tetragonal Ni₂PdF₆ (space group P4₂/mnm)
functional: r2SCAN+U
shear modulus: 29 GPa
Young's modulus: 81 GPa

CaFeF4 (space group C2/c)
functional: r2SCAN+U
energy above hull: 24 meV/atom
density: 3.71 g/cm³

hexagonal LiBaAs (space group P6̄m2), substitutional Ge impurity at the As site (Ge_As), in the growth that favours it most
functional: r2SCAN+rVV10 with HSE06 band edges
formation energy with Fermi level at valence band top (charge +3): 0.90 eV
formation energy with Fermi level at valence band top (charge +2): 0.73 eV
formation energy with Fermi level at valence band top (charge +1): 0.62 eV
formation energy with Fermi level at valence band top (charge 0): 0.82 eV
formation energy with Fermi level at valence band top (charge -1): 1.47 eV

monoclinic Co₂Ni₃ (space group C2/m)
functional: MEAM (force field)
volume: 11.0 Å³/atom

triclinic C₁₄H₁₂CoN₂O₁₀ (space group P1̄)
functional: r2SCAN+rVV10
electron effective mass: 1.60 m_e

orthorhombic dicobalt nitride (space group Pnnm)
functional: SevenNet-l3i5 (machine-learned potential)
formation energy: 0.01 eV/atom

CsK(BH4)2 (space group R-3m)
functional: r²SCAN
bulk modulus: 14 GPa

tetragonal Mg₄Au₃Ga (space group P4/mmm)
functional: r²SCAN
elastic constant (C11): 99.9 GPa
elastic constant (C12): 72.1 GPa
elastic constant (C13): 71.2 GPa
elastic constant (C33): 85.3 GPa
elastic constant (C44): 51.5 GPa
elastic constant (C66): 48.8 GPa

tetragonal Ba₂TaO₄ (space group I4/mmm)
functional: r²SCAN
volume: 16.0 Å³/atom

Y6C2O2N (space group C2/m)
functional: r²SCAN
absorption of a small sphere in water (400 to 700 nm): 17 μm²/μm³
absorption of a small sphere in water (700 to 1350 nm): 12 μm²/μm³

orthorhombic Mg₃SeS₂ (space group Immm), Mg self-interstitial (Mgᵢ), in the growth that favours it most
functional: r2SCAN with HSE06 band edges
remark: further charges may be stable
formation energy with Fermi level in mid gap: 1.68 eV

BaMg2Ag (space group Cmcm)
functional: r²SCAN
states at the Fermi level: 0.58 per eV per atom